Calculated properties

Hf3Si2 (P4/mbm) by r²SCAN → unit cell volume 179.2 Å³, number of formula units Z 2
Be3Hg4Cu9Ge4Te20 (I-4) by r²SCAN → unit cell volume (80 atoms) 2203 Å³